Formula; Symmetry; Method; Cs–neighbour distance averaged over the 6 closest atoms [Å]
Cs2Ag4Cl4IBr; Pm; DFT-PBEsol; 3.504